Q: What does r2SCAN meta-GGA give for Pr2Co2Al in Immm?
A: The magnetic ordering temperature in the mean-field approximation with 4f moments omitted is 755 K, the θCW without 4f moments is 755 K and the spin-wave bandwidth is 634 meV.